First-principles data

## Li2B4O7 (space group I41cd), at 300 K
r2SCAN results
κ_L ∥ a (within one 100 nm grain): 2.5 W/m-K
lattice thermal conductivity along the b axis within a single 100 nm grain: 2.5 W/m-K
lattice thermal conductivity κ_L of an individual 100 nm crystallite along the c axis: 1.9 W/m-K

## Sr2Ni3Ag4 (space group Fmmm)
PBEsol+DMFT results
maximum long-time d-shell magnetic moment in the paramagnetic phase: 0.193 μ_B
maximum instantaneous local moment of a d shell: 0.944 μ_B
quasiparticle mass enhancement: 1.547